In experiments on TiBaO3 (R3m), a = 5.656, c = 6.951 Å (rhombohedral, hexagonal axes). In experiments on TiBaO3 (tetragonal, P4mm), the density is 6.06 g/cm³ (single crystal, 299 K). We ran DFT (PBEsol) on rhombohedral TiBaO3 in R3m, No. 160 and found that its cell parameter a is 5.635 angstrom, its lattice parameter c is 6.923 angstrom, its mass density is 6.102 g/cm3 and its average nearest-neighbor distance is 2.064 angstrom.
When the Al7GaO12(0001) surface in R-3, No. 148 (terminated by GaAl3 over 12 O, from the bulk band edges) is calculated with DFT (r2SCAN), the E_vac − E_CBM is 0.42 eV.
When Fe4OF6 in P-1, No. 2 is calculated with r2SCAN+U, the MFA critical temperature T_c is 83 K, the T_CW is -152 K, the energy width of the spin-wave spectrum is 13 meV, the maximum spin-wave velocity is 3.9 km s⁻¹ and the spin-wave velocity along the slowest direction is 0.39 km s⁻¹.
When MoCa3O6 in R-3, No. 148 is calculated with DFT (PBEsol), the formation enthalpy is -2.79 eV atom⁻¹.
We ran DFT (r2SCAN) on FeAsP in Pmn21, No. 31 and found that its one-dimensional rms displacement of Fe atoms at 298 K is 0.050 angstrom, its one-dimensional rms displacement of As atoms at 298 K is 0.057 angstrom and its one-dimensional rms displacement of P atoms at 298 K is 0.058 angstrom.
When iridium (111)/ilmenite-type calcium stannate (0001) is calculated with r2SCAN+rVV10 (remark: this method failed a lab check: work of separation), the ideal work of separation is 0.668 J/m2.
We ran r2SCAN+rVV10 on P2/c GdTaO4(001) on P63/mmc MoSe2(0001) and found that its ideal work of separation is 0.349 J/m2, its minimum atom–atom distance between film and substrate is 3.05 angstrom and its interfacial dipole is 0.212 eV.
We ran EAM (force field) on AlCo4Ti3 in P4/mmm, No. 123 (remark: without LO-TO splitting) and found that its top zone-centre optical mode is 315 1/cm.
When Cr5RbS8 in C2/m, No. 12 is calculated with DFT (r2SCAN), the average electron effective mass is 1.40 mₑ.
We ran DFT (r2SCAN) on Fe5NbZr4 in P4/mmm, No. 123 and found that its total magnetic moment per atom is 0.00 μB/atom.
When Zr2Hf2S3Se5 in P3m1, No. 156 (+3% biaxial (0001) strain at constant perpendicular cell length) is calculated with HSE06+D3(BJ), the theoretical min. direct gap is 1.706 eV, the total energy per atom referenced to zero strain is 20.07 meV/atom and the ⟨σ_∥⟩ (tension positive) is 4.421 GPa.
When Ba2NO6H3 in P-62m, No. 189 is calculated with DFT (r2SCAN), the ω_max is 3776 1/cm, the average phonon frequency is 672 1/cm, the T_D derived from the average phonon frequency is 1288 K, the largest phonon band gap is 2329 1/cm, the vibrational energy at 0 K is 124.9 meV/atom and the gravimetric heat capacity at constant volume (298 K) is 0.524 J g⁻¹ K⁻¹.
When a-Al2O3 covered by crystalline Zr3Sc, interfacial oxygen 7 nm⁻² is calculated with r2SCAN with HSE06 band edges (remark: a learned potential made the glass; doubtful), the p-type Schottky barrier height is 4.943 eV.
When nickel on the copper site (NiCu) in α-Cu2BaSe2 (4c site (0.08, 0.25, 0.46), most favorable growth conditions for this defect) is calculated with r2SCAN with HSE06 band edges, the energy of formation for net charge +1 with the electron chemical potential at the VBM is 0.24 eV, the energy of formation for net charge 0 with the electron chemical potential at the VBM is 0.74 eV and the energy of formation for net charge -1 with the electron chemical potential at the VBM is 1.87 eV.
We ran DFT (r2SCAN) on the magnesium-tin pair (MgSi–SnSi) in α-quartz SiO2 in P3221, No. 154 (remark: the host may rearrange around Mg_Si–Sn_Si(0); the host may rearrange around Mg_Si(0)) and found that its complex binding energy (Mg_Si^0 + Sn_Si^0 ⇌ (Mg_Si-Sn_Si)^0, > 0 is attractive) is 1.16 eV.
When PtSeTe on Mo0.25W0.75S2 is calculated with r2SCAN+rVV10 with HSE06 band edges, the ΔE_c (PtSeTe relative to Mo0.25W0.75S2) is 0.146 eV.
We ran r2SCAN with HSE06 band edges on Zn on Cu's site in Cu2ZnSnS4 in I-4 (site 2c at 0 0.5 0.25, in the growth that favours it most) (remark: further charges may be stable) and found that its energy of formation for net charge +1 with the electron chemical potential at the VBM is -0.22 eV and its energy of formation for net charge 0 with the electron chemical potential at the VBM is 1.07 eV.
We ran r2SCAN+rVV10 on C16H16N2O5Zn in P-1, No. 2 and found that its mean N Bader volume is 13.7 Å³, its mean H Bader volume is 5.6 Å³, its mean Zn Bader volume is 10.5 Å³, its mean C Bader volume is 9.7 Å³ and its mean O Bader volume is 17.6 Å³.
We ran DFT (r2SCAN) on ScInSeS in R3m and found that its longitudinal e_max is 3.66 C m⁻², its effective d_33 along the optimum direction is 68.8 pC/N, its highest shear-mode piezoelectric charge coefficient is 53.0 pC/N, its unsigned hydrostatic piezo coefficient d_h is 88.6 pC/N, its maximum g_33 over all directions is 95.5 mV m/N and its maximum thickness-mode electromechanical coupling coefficient k_t² is 37.9 %.
When the full-Heusler SnNi2Zr(110) surface (thickness t = 6.6 Å) is calculated with hybrid DFT (HSE06), the work function φ is 4.03 eV.
When PdNi in P4/nmm, No. 129 is calculated with PBEsol+DMFT at 600 K with a fixed double counting, the magnetic-ion PDOS normalized to the total DOS at the poorer DMFT gap edge (0 when the gap is absent or determined by a wide band) is 0.00 %.
When Al3CuAs2Se2 in P-4m2, No. 115 is calculated with DFT (r2SCAN), the dω/dP of the highest-frequency phonon is 5.1 cm-1/GPa, the Grüneisen parameter of the highest-frequency mode is 0.94, the lowest Grüneisen parameter among modes from 50 cm-1 upward is -1.0 and the B is 74 GPa.
We ran r2SCAN+rVV10 with HSE06 band edges on a monoclinic molybdenum dioxide (10-1)/zirconium triselenide (001) Schottky contact (remark: this method failed a lab check: a barrier's change between two metals on one substrate) and found that its n-type Schottky barrier height is 0.914 eV and its p-type Schottky barrier height is 0.0324 eV.
We ran DFT (r2SCAN) on Sc3Ir2Zn3 in P-62m and found that its mean atoms-in-molecules (AIM) charge on Sc is 1.58 e, its mean atoms-in-molecules (AIM) charge on Ir is -1.92 e and its mean atoms-in-molecules (AIM) charge on Zn is -0.30 e.
We ran r2SCAN with HSE06 band edges on rhodium in contact with gallium nitride (0001) (remark: this method failed its lab check) and found that its n-type Schottky barrier height is 1.78 eV and its p-type Schottky barrier height is 1.38 eV.
When amorphous Ga24Sb18Se58 is calculated with r2SCAN+rVV10 (remark: a learned potential made the glass), the ρ is 4.946 g/cm3, the modulus of elasticity is 26.8 GPa, the average number of nearest neighbors per atom is 2.95, the average bond distance is 2.520 angstrom and the formation energy relative to the pure elements is -0.429 eV atom⁻¹.
When SrCa2CoF8 in P2/m is calculated with r2SCAN+U, the total magnetic moment per atom is 0.00 μB/atom.
We ran DFT (PBEsol) on AgLu2Mg in Fm-3m, No. 225 and found that its elastic constant C44 is 39.33 GPa, its intraband plasma frequency ω_p (isotropic average) is 4.293 eV, its ρ × λ (directional average) is 11.55 10⁻¹⁶ Ω m², its ν (Hill average) is 0.321, its longitudinal sound velocity v_l (polycrystalline) is 3.329 km s⁻¹ and its isotropic aggregate V_S is 1.711 km s⁻¹.
We ran r2SCAN+rVV10 and r2SCAN on BiSr4NTe in I4mm, No. 107 and found that its average longitudinal optical (LO) phonon energy is 26 meV.
We ran DFT (r2SCAN) on InNiLa4 in C2/c, No. 15 and found that its V/N is 30.9 Å³ per atom.
We ran r2SCAN+rVV10 on Ce2CsS6 in Amm2, No. 38 and found that its mass density is 4.00 g/cm3.
We ran DFT (r2SCAN) on Al2NdLaO6 in P4/nbm, No. 125 (remark: 4f moments left out) and found that its total magnetic moment per atom is 0.00 μB/atom.